Computed values

VSeTe (P3m1) by PBE+D3(BJ) -> unit cell volume (12 atoms) 256.5 Å³, volume per atom 21.37 Å³